{"formula": "W2RhIr2B5", "sg": "#44", "xc": "r2SCAN", "shear modulus of elasticity [GPa]": 187, "modulus of elasticity [GPa]": 467, "Poisson's ratio": 0.25, "density ρ [g/cm³]": 14.3, "bulk modulus −V(∂P/∂V) [GPa]": 309, "universal anisotropy": 0.10}
{"formula": "SnGe2O6", "sg": "#15", "xc": "r2SCAN", "shear modulus of elasticity [GPa]": 50, "modulus of elasticity [GPa]": 124}
{"formula": "ScMoCr4", "sg": "#216", "xc": "r2SCAN", "shear modulus of elasticity [GPa]": 77.2, "modulus of elasticity [GPa]": 207, "Poisson's ratio": 0.34, "density ρ [g/cm³]": 7.08, "bulk modulus −V(∂P/∂V) [GPa]": 216, "universal anisotropy": 0.10}
{"formula": "HfTi2C", "sg": "#65", "xc": "r2SCAN", "shear modulus of elasticity [GPa]": 77, "modulus of elasticity [GPa]": 194}
{"formula": "Ag2SbTe3", "sg": "Immm", "xc": "r2SCAN+rVV10", "shear modulus of elasticity [GPa]": 23, "modulus of elasticity [GPa]": 62}
{"formula": "AsOF", "sg": "#9", "xc": "r2SCAN+rVV10", "shear modulus of elasticity [GPa]": 8.8, "modulus of elasticity [GPa]": 22.6, "Poisson's ratio": 0.28, "density ρ [g/cm³]": 3.84, "bulk modulus −V(∂P/∂V) [GPa]": 15.5, "universal anisotropy": 4.3}
{"formula": "Sc6NiBi2", "sg": "#189", "xc": "r2SCAN", "shear modulus of elasticity [GPa]": 41.8, "modulus of elasticity [GPa]": 105, "Poisson's ratio": 0.26, "density ρ [g/cm³]": 6.02, "bulk modulus −V(∂P/∂V) [GPa]": 72.2, "universal anisotropy": 0.21}
{"formula": "Er2Zn(SeO4)2(TeO3)2", "sg": "#2", "xc": "r2SCAN+U", "shear modulus of elasticity [GPa]": 30, "modulus of elasticity [GPa]": 73}
{"formula": "ZnCl2", "sg": "#122", "xc": "r2SCAN+rVV10", "shear modulus of elasticity [GPa]": 9.4, "modulus of elasticity [GPa]": 23.8, "Poisson's ratio": 0.26, "density ρ [g/cm³]": 3.14, "bulk modulus −V(∂P/∂V) [GPa]": 15.5, "universal anisotropy": 1.8, "measured": "density = 2.91 g/cm³ (α); ZnCl2 (distorted CdI2 type): bulk modulus = 45 GPa (high-pressure phase)"}
{"formula": "BiGeTe3", "sg": "#11", "xc": "r2SCAN+rVV10", "shear modulus of elasticity [GPa]": 9.9, "modulus of elasticity [GPa]": 26.9, "Poisson's ratio": 0.36, "density ρ [g/cm³]": 6.98, "bulk modulus −V(∂P/∂V) [GPa]": 30.3, "universal anisotropy": 2.1}
{"formula": "Hg2SiTe4", "sg": "#82", "xc": "r2SCAN+rVV10", "shear modulus of elasticity [GPa]": 17, "modulus of elasticity [GPa]": 44}
{"formula": "Si3O5NH", "sg": "#8", "xc": "r2SCAN+rVV10", "shear modulus of elasticity [GPa]": 27, "modulus of elasticity [GPa]": 59}
{"formula": "MgCd2ZnSe4", "sg": "#82", "xc": "r2SCAN", "shear modulus of elasticity [GPa]": 19, "modulus of elasticity [GPa]": 50}
{"formula": "rutile-type NiF2", "xc": "r2SCAN+U", "shear modulus of elasticity [GPa]": 43, "modulus of elasticity [GPa]": 117, "measured": "shear modulus = 45.9 GPa (rutile, 300 K, Hill average from single-crystal elastic constants, ultrasonic pulse)"}
{"formula": "La3YP4", "sg": "#13", "xc": "r2SCAN+rVV10", "shear modulus of elasticity [GPa]": 51.2, "modulus of elasticity [GPa]": 127, "Poisson's ratio": 0.24, "density ρ [g/cm³]": 4.94, "bulk modulus −V(∂P/∂V) [GPa]": 80.6, "universal anisotropy": 0.58}
{"formula": "Y4Ir3Ag", "sg": "#166", "xc": "r2SCAN", "shear modulus of elasticity [GPa]": 43.4, "modulus of elasticity [GPa]": 116, "Poisson's ratio": 0.34, "density ρ [g/cm³]": 10.4, "bulk modulus −V(∂P/∂V) [GPa]": 120, "universal anisotropy": 0.08}
{"formula": "Y2AuGa", "sg": "#11", "xc": "r2SCAN", "shear modulus of elasticity [GPa]": 40.2, "modulus of elasticity [GPa]": 103, "Poisson's ratio": 0.28, "density ρ [g/cm³]": 7.71, "bulk modulus −V(∂P/∂V) [GPa]": 78.9, "universal anisotropy": 1.0}
{"formula": "CaH4P2O8", "sg": "#2", "xc": "r2SCAN", "shear modulus of elasticity [GPa]": 16.1, "modulus of elasticity [GPa]": 39.8, "Poisson's ratio": 0.24, "density ρ [g/cm³]": 2.39, "bulk modulus −V(∂P/∂V) [GPa]": 19.1, "universal anisotropy": 2.6, "measured": "density = 2.546 g/cm³ (anhydrous)"}
{"formula": "NaTl3Cu4Te2O12", "sg": "C2/m", "xc": "r2SCAN", "shear modulus of elasticity [GPa]": 28.1, "modulus of elasticity [GPa]": 74.0, "Poisson's ratio": 0.32, "density ρ [g/cm³]": 7.20, "bulk modulus −V(∂P/∂V) [GPa]": 63.7, "universal anisotropy": 4.3}
{"formula": "YScSb", "sg": "#129", "xc": "r2SCAN", "shear modulus of elasticity [GPa]": 46.9, "modulus of elasticity [GPa]": 116, "Poisson's ratio": 0.24, "density ρ [g/cm³]": 5.51, "bulk modulus −V(∂P/∂V) [GPa]": 73.4, "universal anisotropy": 0.32}
{"formula": "BaSr2Ga2Si2", "sg": "#71", "xc": "r2SCAN", "shear modulus of elasticity [GPa]": 34.9, "modulus of elasticity [GPa]": 83.5, "Poisson's ratio": 0.20, "density ρ [g/cm³]": 4.27, "bulk modulus −V(∂P/∂V) [GPa]": 46.0, "universal anisotropy": 0.11}
{"formula": "Ti4MnCo3", "sg": "#123", "xc": "r2SCAN", "shear modulus of elasticity [GPa]": 87.3, "modulus of elasticity [GPa]": 223, "Poisson's ratio": 0.28, "density ρ [g/cm³]": 6.66, "bulk modulus −V(∂P/∂V) [GPa]": 168, "universal anisotropy": 0.13}
{"formula": "CaCo2Si2N", "sg": "I4/mmm", "xc": "r2SCAN", "shear modulus of elasticity [GPa]": 64.1, "modulus of elasticity [GPa]": 169, "Poisson's ratio": 0.32, "density ρ [g/cm³]": 4.67, "bulk modulus −V(∂P/∂V) [GPa]": 151, "universal anisotropy": 0.63}
{"formula": "Sc5As4S", "sg": "#71", "xc": "r2SCAN", "shear modulus of elasticity [GPa]": 65, "modulus of elasticity [GPa]": 159}